Simulation summary

Calculations on Ca2GaGe3 (Fmmm) with r2SCAN meta-GGA yield a Ga 4s orbital occupancy per atom of 1.2, a gallium 4s band centre (filled states only, Fermi level at zero) of -7.21 eV, a Ga 4p orbital occupancy per atom of 2.5, a gallium 4p band centre (filled states only, Fermi level at zero) of -3.49 eV, a Ge 4s orbital occupancy per atom of 1.4 and a germanium 4s band centre (filled states only, Fermi level at zero) of -8.83 eV.
Calculations on YHf2N3 (P-3m1) (-1% uniaxial strain along [0001]) with DFT (PBEsol) yield a volume per atom of 12 Å³ per atom.
With r2SCAN meta-GGA, we obtain for Ba and Sr on each other's sites in Ba3Sr4O7 (Immm) (charge: 0) a close anti-site pair energy of -0.24 eV.
With r²SCAN+rVV10, we obtain for C6H14AgClN2O4 (P21/m) a V_zz(Cl) of 0.59 ×10²¹ V/m², a quadrupole asymmetry parameter for chlorine of 0.25, a modulus of the chlorine nuclear quadrupole coupling e²Qq/h of 1.17 MHz and a highest NQR transition frequency for Cl of 0.591 MHz.
Calculations on LuNi4Sn (F-43m) with r2SCAN meta-GGA yield a nearest-neighbour Ni–Ni distance of 2.44 Å, a nearest-neighbour Lu–Ni distance of 2.87 Å and a nearest-neighbour Ni–Sn distance of 2.87 Å.
Calculations on ScGaInAlN4 (Pm) (m/n superlattice, m = 1, n = 1) with r2SCAN meta-GGA yield an optical transition energy (median) of 6.765 eV.
Calculations on delafossite CuCoO2 (R-3m) with r²SCAN+U yield a V_zz(Cu) of -7.91 ×10²¹ V/m², a quadrupole asymmetry parameter for copper of 0.00, a modulus of the copper nuclear quadrupole coupling e²Qq/h of 42.1 MHz, a highest NQR transition frequency for Cu of 21.0 MHz, a V_zz(Co) of 0.31 ×10²¹ V/m² and a quadrupole asymmetry parameter for cobalt of 0.00.
Calculations on TaNbCu3In3 (P4mm) with DFT (PBEsol) yield an average DOS within approximately ±0.2 eV of the Fermi level of 0.505 states/eV per atom, a modulus of rigidity (Hill average) of 49.67 GPa, a VRH-averaged elastic modulus E of 131.6 GPa, a second-order elastic constant C11 of 191.0 GPa, a second-order elastic constant C12 of 86.89 GPa and a second-order elastic constant C13 of 99.57 GPa.
Calculations on a v_O center in NZP-type rubidium zirconium phosphate (36f site at (0.03, 0.2, 0.9), most favorable growth conditions for the defect) with r²SCAN with HSE06 band edges yield a charge-state +2 formation energy (E_F at the VB maximum) of -4.52 eV, a charge-state +1 formation energy (E_F at the VB maximum) of -1.05 eV, a charge-state 0 formation energy (E_F at the VB maximum) of 1.54 eV, a charge-state -1 formation energy (E_F at the VB maximum) of 7.18 eV and a charge-state -2 formation energy (E_F at the VB maximum) of 13.45 eV.
With r2SCAN meta-GGA, we obtain for BaCu3Se3 (Pm-3n) an unscreened intraband plasma energy of 2.79 eV, a lowest bulk plasmon energy of 13.90 eV, a solar absorptance at zero transmittance of 68 %, a luminous transmittance of a 10 nm thick film of 82 % and an interband ε_2 averaged over 800–2500 nm of 9.1.
Calculations on Ca2YbRuO6 (P2_1/c) (T = 300 K) with r2SCAN meta-GGA yield a median free path ℓ of the phonons that carry heat of 38 nm, a median group speed of heat-conducting phonon modes of 3.2 km s⁻¹ and a median lifetime of the phonons responsible for heat conduction of 8.6 ps.
Calculations on Ca2GaNbO6 (P21/c) with r2SCAN meta-GGA yield an electron m* (∥ b) of 2.5 m_e, an electron m* at 16° relative to the a–b plane normal of 2.6 m_e and an electron effective mass at 16° from the a axis of 5.3 m_e.